{"compound": "ScZrV2O6", "space_group": "P1", "method": "r2SCAN+U", "bulk modulus B0 [GPa]": 186}
{"compound": "TiRh3Ir8", "space_group": "P-3m1", "method": "r2SCAN meta-GGA", "bulk modulus B0 [GPa]": 336}
{"compound": "Y2ZnSi3", "space_group": "Imm2", "method": "r2SCAN meta-GGA", "bulk modulus B0 [GPa]": 95}
{"compound": "Ti4RuCu", "space_group": "P4/mmm", "method": "PET-OMat-S (machine-learned potential)", "bulk modulus B0 [GPa]": 134}
{"compound": "Ni5SiBi", "space_group": "P4/mmm", "method": "r2SCAN meta-GGA", "bulk modulus B0 [GPa]": 170}
{"compound": "Ba2Pd3AgSb4", "space_group": "P-4m2", "method": "r2SCAN+rVV10", "bulk modulus B0 [GPa]": 77}
{"compound": "alpha-zirconium oxyphosphate", "method": "r2SCAN meta-GGA", "bulk modulus B0 [GPa]": 87}
{"compound": "Y5Rh15B4", "space_group": "P4/mmm", "method": "r2SCAN meta-GGA", "bulk modulus B0 [GPa]": 191}
{"compound": "Ba4Mg3Au", "space_group": "P4/mmm", "method": "r2SCAN meta-GGA", "bulk modulus B0 [GPa]": 20}
{"compound": "Pr2InH2", "space_group": "I4/mmm", "method": "r2SCAN meta-GGA", "bulk modulus B0 [GPa]": 60}
{"compound": "TaV4B4", "space_group": "I4/mmm", "method": "r2SCAN meta-GGA", "bulk modulus B0 [GPa]": 250}
{"compound": "La3FeSiS7", "space_group": "P63", "method": "r2SCAN meta-GGA", "bulk modulus B0 [GPa]": 66}
{"compound": "ThCr2Si2-type LaCo2Si2", "space_group": "I4/mmm", "method": "r2SCAN meta-GGA", "bulk modulus B0 [GPa]": 110}
{"compound": "RbK2GdV2O8", "space_group": "P-3m1", "method": "r2SCAN meta-GGA", "bulk modulus B0 [GPa]": 49}
{"compound": "Mn2Pt2PdNi", "space_group": "P4mm", "method": "PET-OMat-S (machine-learned potential)", "bulk modulus B0 [GPa]": 145}
{"compound": "Sr2Pd6Ga", "space_group": "C2/m", "method": "PET-OMAD-S (machine-learned potential)", "bulk modulus B0 [GPa]": 100}